Calculated properties

monoclinic Ba₄N₄Sb (No. 5) was studied in r2SCAN+rVV10, where its density equals 5.13 g/cm³, its energy above competing phases equals 143 meV/atom and its cohesive energy equals 4.23 eV/atom.
Within r2SCAN meta-GGA, trigonal Cu₂Li₃NaSn₂ (No. 156) is found to have a density of 4.22 g/cm³, an energy above competing phases of 108 meV/atom, a cohesive energy of 2.70 eV/atom and a states at Fermi level of 0.52 per eV per atom.
tetragonal As₄CuLa₂Pt₃ (No. 115) was studied in r2SCAN meta-GGA, where its density equals 10.4 g/cm³.
hexagonal MgNb₂O₄ (No. 194) was studied in r2SCAN meta-GGA, where its density equals 5.41 g/cm³, its energy above competing phases equals 96 meV/atom and its cohesive energy equals 6.36 eV/atom.
Within r2SCAN+rVV10, amorphous Sn₀.₅₈In₀.₄₂O₁.₇₉ (remark: a learned potential made the glass) is found to have a density of 6.627 g/cm³, a Young's modulus of 116.690 GPa, a mean coordination of the cations of 5.757, a mean bond length of 2.103 Å and a formation energy of -1.757 eV/atom.
Bi2Ni2O5 (P21212) was studied in r2SCAN+U+rVV10, where its density equals 8.89 g/cm³ and its energy above competing phases equals 119 meV/atom.
Within r2SCAN meta-GGA, Ca2Ru3O8 (R3m) is found to have a density of 5.19 g/cm³, an energy above competing phases of 42 meV/atom and a cohesive energy of 5.35 eV/atom.
Cd5STe3Se (P1) was studied in HSE06 hybrid DFT, where its density equals 5.510 g/cm³, its mean distance to the nearest neighbour equals 2.666 Å, its lattice constant a equals 6.342 Å, its lattice constant b equals 7.753 Å, its lattice constant c equals 7.767 Å and its mean distance from Te to its 4 nearest neighbours equals 2.831 Å.
trigonal AlCaSi₂ (No. 164) was studied in r2SCAN meta-GGA, where its density equals 2.43 g/cm³, its energy above competing phases equals 25 meV/atom, its cohesive energy equals 4.11 eV/atom and its states at Fermi level equals 0.16 per eV per atom.
In experiments on CGaMo2 (P63/mmc), the density is 8.79 g/cm³ (theoretical density from lattice parameters). CGaMo₂ MAX phase was studied in DFT (PBEsol), where its density equals 8.73 g/cm³, its energy above competing phases equals 17 meV/atom and its states at Fermi level equals 0.56 per eV per atom.
Ra3Ir2O9 (R-3c) was studied in r2SCAN meta-GGA, where its density equals 9.22 g/cm³, its energy above competing phases equals -50 meV/atom and its cohesive energy equals 5.01 eV/atom.
In the lab, Ca2SiO4 (larnite (β), P21/c) shows a density of 3.28 g/cm³ (measured specific gravity). Within r2SCAN meta-GGA, monoclinic calcium orthosilicate (No. 12) is found to have a density of 3.05 g/cm³ and a cohesive energy of 5.95 eV/atom.